First-principles data

crystal & space group & theory & result \\
\hline
N4O4Si5 & Pmc21 & r2SCAN & elastic shear modulus 90 GPa; Young's modulus E 226 GPa \\
Se4Sn2TaTe2 & P3m1 & rVV10 & average volume per atom 27.6 Å^3/atom \\